Calculated properties

| Crystal | Symmetry | System | observed | Functional | Remark | Result |
|---|---|---|---|---|---|---|
| tetragonal CsLiHgTe₂ | I4̄m2, no. 119 | antisite Hg on the Cs sublattice (Hg_Cs), in the growth that favours it most | - | r²SCAN+rVV10 with HSE06 band edges | further charges may be stable | formation energy in the +1 charge state with the Fermi level at the valence band maximum 0.67 eV; formation energy in the -1 charge state with the Fermi level at the valence band maximum 1.34 eV |
| Al4P3As | Amm2 | -1.5% biaxial strain in the (010) plane | - | SCAN0 | - | calculated VBM–CBM gap 2.8 eV |
| hexagonal BaCuAs | P6₃/mmc, no. 194 | - | - | r²SCAN + SOC | The undoped crystal's own electrons and holes change the coefficient by 10 μV/K or more up to 10²⁰ per cm³ at 300 K, up to 10²⁰ at 600 K and up to 10²⁰ at 900 K, and the second set's often at heavier doping and lower temperature too. Those values, of which some even have their sign reversed, hang on the overlap, and on giving electrons and holes the same relaxation time. r2SCAN can close a real gap. HSE06 gives these bands a gap of 0.10 eV | undoped Seebeck coefficient at 300 K -2 uV/K; undoped Seebeck coefficient at 600 K 4 uV/K |
| orthorhombic Sr₂NiGe₃ | Pmm2, no. 25 | - | - | DFT (r2SCAN) | - | K0 59 GPa |
| orthorhombic MnBr₂Cl | Pnna, no. 52 | - | - | r²SCAN+U+rVV10 | - | number of electrons in occupied 3d states per Mn atom 5.1; Mn 3d-band center vs. EF (occupied states) -4.03 eV; number of electrons in occupied 4p states per Br atom 5.3; Br 4p-band center vs. EF (occupied states) -2.29 eV; number of electrons in occupied 3p states per Cl atom 5.5; Cl 3p-band center vs. EF (occupied states) -2.48 eV |
| Gd2NBr3 | P-1 | - | - | r²SCAN+rVV10 | - | heat of formation -2.1 eV/atom |
| cubic carbon(100)/Sr₄As₂O(001) stack | - | - | - | r²SCAN+rVV10 | - | interfacial work of separation 0.86 J m⁻²; smallest cross-interface atomic separation 2.77 Å; interface dipole barrier 1.95 eV |
| orthorhombic PdPtAg₄ | Pmmm, no. 47 | - | - | DFT (r2SCAN) | - | palladium electric field gradient (Vzz) -0.91 ×10²¹ V/m²; size of the Pd NMR quadrupolar coupling CQ 14.6 MHz; highest ν_NQR(Pd) 4.32 MHz |
| rhombohedral SrTeO₃ (strontium tellurite) | R3̄, no. 148 | - | SrTeO3 (phase not stated): density 4.82 g/cm³ | r²SCAN+rVV10 | - | E_above_hull 108 meV atom⁻¹; cohesive energy Ec 4.65 eV/atom; density 4.77 g/cm³; E_form (SOC) -2.042 eV/atom |
| tetragonal PdSe (palladium(II) selenide) | P4₂/mmc, no. 131 | - | - | DFT (LDA) | - | DOS near EF (about ±0.2 eV) 0.315 states/eV per atom; Fermi velocity averaged over the Fermi surface 2.622 10⁵ m/s |
| orthorhombic Cu₃Au₈Zn₂ | Cmmm, no. 65 | - | - | DFT (r2SCAN) | - | number of electrons in occupied 3d states per Cu atom 9.8; Cu 3d-band center vs. EF (occupied states) -2.45 eV; number of electrons in occupied 5d states per Au atom 9.8; Au 5d-band center vs. EF (occupied states) -4.74 eV; number of electrons in occupied 3d states per Zn atom 10; Zn 3d-band center vs. EF (occupied states) -7.67 eV |
| orthorhombic Cu₃MnSe₂S₂ | Cmm2, no. 35 | - | - | DFT (r2SCAN) | - | average phonon frequency of the Cu atoms 136 cm-1; average phonon frequency of the Mn atoms 235 cm-1; average phonon frequency of the Se atoms 151 cm-1; average phonon frequency of the S atoms 264 cm-1 |
| orthorhombic La₃YP₄ | Cmmm, no. 65 | - | - | r²SCAN+rVV10 | - | DOS at EF 0.034 per eV per atom |
| Ca3Mg3Al4C4O4 | R-3m | - | - | hybrid DFT (HSE06) | - | net spin moment 0.0 Bohr magnetons per atom |
| YCuS2 | Pnma | - | - | DFT (r2SCAN) | - | frequency of the highest phonon mode 374 cm-1; highest zone-centre LO frequency 374 cm-1; mean vibrational frequency 183 cm-1; ΘD from the first moment of the phonon DOS 351 K; largest phonon band gap 12 cm-1; ZPE 34.0 meV atom⁻¹ |
| tetragonal PtCoNi₂Si₂ | P4mm, no. 99 | on the lattice of PtPdNi2Si2 | - | PET-OMat-S (machine-learned potential) | without LO-TO splitting | highest phonon wavenumber at q = 0 (without LO–TO splitting) 440 cm-1 |